WMo₂ [P-1], under biaxial strain of -3% in the (010) plane
functional: EAM (force field)
remark: without LO-TO splitting
maximum zone-center phonon frequency (no LO-TO splitting): 290 1/cm

titanium diantimonide (TiSb₂) [I4/mcm]
functional: r2SCAN meta-GGA
remark: without LO-TO splitting
maximum zone-center phonon frequency (no LO-TO splitting): 276 1/cm

Ca₂AsH [P4/nmm]
functional: SevenNet-l3i5 (machine-learned potential)
remark: without LO-TO splitting
maximum zone-center phonon frequency (no LO-TO splitting): 1282 1/cm

MgYFe₄ [F-43m]
functional: r2SCAN meta-GGA
remark: without LO-TO splitting
maximum zone-center phonon frequency (no LO-TO splitting): 240 1/cm

Sc3Cu2Li [P4/mmm]
functional: PET-OMAD-S (machine-learned potential)
remark: without LO-TO splitting
maximum zone-center phonon frequency (no LO-TO splitting): 351 1/cm

calcium nitride chloride (Ca₂NCl) [R-3m], strained +1.5% in shear between [1-100] and [11-20]
functional: DFT (PBEsol)
remark: without LO-TO splitting
maximum zone-center phonon frequency (no LO-TO splitting): 432 1/cm

magnesium germanium diarsenide (MgGeAs₂) [Pna2₁]
functional: r2SCAN meta-GGA
remark: without LO-TO splitting
maximum zone-center phonon frequency (no LO-TO splitting): 296 1/cm

BaCa₂MgSe₄ [Cmcm]
functional: r2SCAN+rVV10
remark: has imaginary modes; without LO-TO splitting
maximum zone-center phonon frequency (no LO-TO splitting): 332 1/cm

AlGaV₂O₈ [Cm]
functional: DFT (PBEsol)
remark: without LO-TO splitting
maximum zone-center phonon frequency (no LO-TO splitting): 953 1/cm

CsCl-type thallium monobromide
functional: rev-vdW-DF2
remark: without LO-TO splitting
maximum zone-center phonon frequency (no LO-TO splitting): 41 1/cm
measured: zone-centre TO phonon 43 cm⁻¹ (table mostly at 300 K)

gamma-titanium monoaluminide
functional: r2SCAN meta-GGA
remark: without LO-TO splitting
maximum zone-center phonon frequency (no LO-TO splitting): 312 1/cm

BaRh₃Ge₂ [P6/mmm]
functional: r2SCAN meta-GGA
remark: has imaginary modes; without LO-TO splitting
maximum zone-center phonon frequency (no LO-TO splitting): 247 1/cm